Simulation summary

HfSiO4 (I41md); MACE-MPA-0 (machine-learned potential); conventional cell volume 247.2 Å³; number of formula units Z 4
W3Ta4Mo5 (Imm2); hybrid DFT (HSE06); conventional cell volume (24 atoms) 389.6 Å³
tetragonal RuZrPb2O6 (P4mm, no. 99); RPBE; conventional cell volume (10 atoms) 140.4 Å³
tetragonal GaAlCdTe4 (I-4, no. 82); DFT (PBEsol); conventional cell volume (14 atoms) 440.9 Å³; volume per atom 31.49 Å³
monoclinic WZnO4; r2SCAN+rVV10; conventional cell volume 130.1 Å³; number of formula units Z 2
rhombohedral Ca2PI (R-3m, no. 166); hybrid DFT (HSE06); conventional cell volume (hexagonal axes, 12 atoms) 358.2 Å³; volume per atom 29.85 Å³
LiTaN2 (I-42d); DFT (PBEsol); conventional cell volume (16 atoms) 206.8 Å³
Cd3HgS2Se2 (Cm); PET-OMAD-S+D3(BJ) (machine-learned potential); conventional cell volume 411.4 Å³; number of formula units Z 2